r2SCAN+D4 predicts that Hg3GeS2F6 (space group P-3m1) has a mass density of 6.47 g cm⁻³.
r2SCAN+rVV10 gives Pb(IO3)F (space group Pca21) a mass density of 7.10 g cm⁻³, an E$_{hull}$ (compound itself excluded from the hull) of 21 meV per atom and an E$_{coh}$ of 3.46 eV atom⁻¹.
r2SCAN+U+rVV10 gives Fe$_3$(HPO$_4$)$_2$(OH)$_5$·H$_2$O (space group P1, no. 1) a mass density of 2.98 g cm⁻³.
Experiment gives BeSe (F-43m) a density of 4.32 g/cm³ (zincblende, calculated density) and a = 5.139 Å (sphalerite, 298 K). DFT (PBEsol) gives zinc-blende BeSe (space group F$\bar{4}$3m, no. 216) a mass density of 4.298 g cm⁻³, an average nearest-neighbour interatomic distance of 2.227 Å, a lattice parameter a of 5.142 Å and an average Be-site bond length (4 nearest neighbors) of 2.227 Å.